First-principles data

## CuTiHf (space group P4/nmm)
the Boltzmann equation for a metal (r2SCAN, scaled by Ziman's formula, with PBEsol's spin-orbit correction) results
phonon-limited resistivity at 77 K by Ziman's formula in r2SCAN, with any correction for spin-orbit coupling: 6.54 μΩ cm